{"formula": "MgAl₂(PO₄)₃", "sg": "Cc, No. 9", "xc": "HSE06", "size of the largest magnetic moment inside any oxygen atomic sphere [μB]": 0.29}
{"formula": "SrLaCuSeS₂", "sg": "Cmcm, No. 63", "xc": "r2SCAN+rVV10", "first-neighbor distance r(Cu–S) [Å]": 2.32, "first-neighbor distance r(Cu–Se) [Å]": 2.52, "first-neighbor distance r(La–S) [Å]": 2.87, "first-neighbor distance r(Sr–S) [Å]": 3.06}
{"formula": "Sr2Ru2BP2", "sg": "C2/m", "xc": "r²SCAN", "compression modulus [GPa]": 86}
{"formula": "Y₂Ir₃CuSi₄", "sg": "P-4m2, No. 115", "xc": "r²SCAN", "Fermi-level DOS including spin-orbit effects [per eV per atom]": 0.46, "cohesive energy Ec including the spin-orbit interaction [eV atom⁻¹]": 5.95}
{"formula": "BaSrMgWO₆", "sg": "F-43m, No. 216", "xc": "r²SCAN", "remark": "signs depend on the cell's orientation", "e14 [C/m²]": -0.43}
{"formula": "CuNbTe₂", "sg": "P2₁/m, No. 11", "xc": "r²SCAN", "Cu root mean square displacement (1D RMSD) at 0 K [Å]": 0.047, "Nb root mean square displacement (1D RMSD) at 0 K [Å]": 0.037, "Te root mean square displacement (1D RMSD) at 0 K [Å]": 0.035}
{"formula": "BaAgAl₃", "sg": "I4mm, No. 107", "xc": "r²SCAN", "compression modulus [GPa]": 57}
{"formula": "NaAs", "sg": "P2₁/c, No. 14", "xc": "r²SCAN", "vibrational frequency with the highest IR intensity [cm-1]": 131, "intensity of the strongest infrared line [km/mol]": 50.6, "total IR intensity [km/mol]": 234, "highest polar LO phonon frequency [cm-1]": 233}
{"formula": "(11-20)-oriented GaAlSb₂ surface", "sg": "R3m, No. 160", "case": "GaAlSb₂ termination above GaAlSb₂, from the bulk band edges", "xc": "r2SCAN+rVV10", "surface ionization potential [eV]": 4.86}
{"formula": "Tl₃MoF₇", "sg": "Cm, No. 8", "xc": "r2SCAN+U", "zz component of the Mo electric-field-gradient tensor in its principal axis system [×10²¹ V/m²]": -13.5, "EFG asymmetry parameter η at the Mo site": 0.06, "Mo quadrupolar coupling constant CQ (absolute value) [MHz]": 7.16, "maximum molybdenum nuclear quadrupole resonance (NQR) frequency [MHz]": 2.15}
{"formula": "Ru₃GaGe₂", "sg": "P4/mmm, No. 123", "xc": "r²SCAN", "n(Ru 4d) per atom summed over filled states": 7.5, "mean energy of the filled ruthenium 4d states measured from the Fermi level [eV]": -2.45, "n(Ga 4s) per atom summed over filled states": 1.0, "mean energy of the filled gallium 4s states measured from the Fermi level [eV]": -7.66, "n(Ga 4p) per atom summed over filled states": 2.0, "mean energy of the filled gallium 4p states measured from the Fermi level [eV]": -4.25}
{"formula": "1L-MoSSe/1L-germanium monohydride", "xc": "r2SCAN+rVV10 with HSE06 band edges", "conduction band step from the bottom layer to the top layer [eV]": -0.488}
{"formula": "(10-10)-oriented TbMn₆Sn₄Ge₂ surface", "sg": "P6/mmm, No. 191", "xc": "r²SCAN", "surface energy [J m⁻²]": 1.01}
{"formula": "Pd3Ag", "sg": "I4/mmm", "xc": "r²SCAN", "magnetization [T]": 0.12, "spin polarization at the Fermi level [%]": -57}
{"formula": "Ca₃As₂", "sg": "P-3m1, No. 164", "xc": "r2SCAN+rVV10 and r2SCAN", "vibrational frequency with the highest IR intensity [cm-1]": 222, "intensity of the strongest infrared line [km/mol]": 657, "total IR intensity [km/mol]": 1603, "highest polar LO phonon frequency [cm-1]": 267}
{"formula": "NbW2Se2S4", "sg": "R3m", "xc": "r2SCAN+rVV10", "atomic volume [Å³ per atom]": 19.4}